Computed values

9R-ZnS; SG4; cell volume V (hexagonal axes, Z = 9): 345.9 Å³
ZrTiGe2Si2 (C2/m); r2SCAN; cell volume V: 195.1 Å³; number of formula units Z: 2; volume per atom: 16.26 Å³
B2 LiAg; PBEsol; cell volume (2 atoms): 30.44 Å³
RbVF3 (Pm-3m, #221); PBEsol; volume of the conventional unit cell: 70.72 Å³; number of atoms in the cell: 5
K4UO2(PO4)2 (P4_2/nmc, #137); r2SCAN; cell volume V: 564.1 Å³; number of atoms in the cell: 34
CSi3 (R3m, #160); PBE; unit cell volume (hexagonal axes): 177.8 Å³; number of atoms in the cell: 12
3R-CuAlO2; r2SCAN+U; cell volume V (hexagonal axes, 12 atoms): 119.2 Å³
Hf6C5O (C2/m, #12); r2SCAN; volume of the unit cell (Z = 2): 297.4 Å³
MgTiN2 (R-3m, #166); HSE06; cell volume (hexagonal axes, 12 atoms): 116.2 Å³
TlCoF6 (R-3, #148); PET-OMat-S (machine-learned potential); unit cell volume (hexagonal axes, 24 atoms): 326.2 Å³; volume per atom: 13.59 Å³
Zn2SiGeN4 (Pc, #7); PET-MAD-S 1.6 (machine-learned potential); unit cell volume: 172.7 Å³; number of formula units Z: 2; volume per atom: 10.79 Å³
AuInSSe (I2_12_12_1, #24); PBEsol; unit cell volume (16 atoms): 403.4 Å³
ScMn3Ag12 (P4/mmm, #123); MACE-MPA-0 (machine-learned potential) (remark: not the ground state); unit-cell volume (Z = 1): 284.8 Å³; volume per atom: 17.80 Å³
Nb5W4Mo (P4/mmm, #123); PBEsol; volume of the unit cell: 164.5 Å³; number of formula units Z: 1; volume per atom: 16.45 Å³
GeSi13 (Cm, #8); PBEsol; volume of the conventional unit cell (Z = 2): 568.6 Å³
Ca2AlSn2 (C2/m); r2SCAN; volume of the conventional unit cell: 545.6 Å³; number of atoms in the cell: 20
Sc7HfO4N4 (Cmmm); r2SCAN; cell volume: 358.4 Å³; number of atoms in the cell: 32
Hg4S2SeTe (R3m, #160); PET-MAD-S 1.6 (machine-learned potential); unit cell volume (hexagonal axes, 24 atoms): 702.0 Å³
Mn3Sn (Fm-3m); PET-OMat-S (machine-learned potential) (remark: not the ground state); unit cell volume: 220.3 Å³; number of atoms in the cell: 16
Hf3Al (Pm-3n, #223); AM05; unit cell volume (8 atoms): 159.6 Å³
Al5PSb4 (I-4, #82); LAK; unit cell volume: 568.3 Å³; number of formula units Z: 2; volume per atom: 28.42 Å³
hcp Co; revTPSS; volume of the unit cell (2 atoms): 20.74 Å³
Bi2Mo3O12 (P21/c); r2SCAN; volume of the unit cell: 960.2 Å³; number of atoms in the cell: 68
Pd2TiBO5 (P4/nmm, #129); r2SCAN; volume of the conventional unit cell (Z = 2): 189.7 Å³
Zn3PbCd6S2Te8 (P1, #1); PBEsol; unit cell volume (20 atoms): 618.7 Å³
half-Heusler TiCoSb; SevenNet-0 (machine-learned potential); unit cell volume (Z = 4): 205.6 Å³; volume per atom: 17.13 Å³
InSnSb (P3m1, #156); rev-vdW-DF2; unit cell volume (3 atoms): 89.65 Å³
HSi2O3Cl (Cm, #8); optB86b-vdW; unit cell volume: 231.6 Å³; number of formula units Z: 2
Pt3CuAl8 (I4/mmm); LDA; volume of the conventional unit cell: 393.1 Å³; number of formula units Z: 2; volume per atom: 16.38 Å³
In3Al3PSb5 (Pm, #6); PET-OMAD-S (machine-learned potential); volume of the conventional unit cell: 359.3 Å³; number of formula units Z: 1
SrCaBe(SO4)F4 (I-4m2, #119); r2SCAN+rVV10; volume of the unit cell (Z = 2): 308.9 Å³; volume per atom: 12.87 Å³
CoCrO4 (Cmcm); MACE-MPA-0 (machine-learned potential); unit cell volume: 305.2 Å³; number of formula units Z: 4